Simulation summary

| formula | space group | theory | DOS near EF (about ±0.2 eV) [states/eV per atom] | max. atomic spin moment ms [Bohr magnetons] | maximum absolute local orbital moment [Bohr magnetons] |
|---|---|---|---|---|---|
| GdPd2Si2 | I4/mmm | PBEsol+SOC | 0.558 | 6.758 | 0.045 |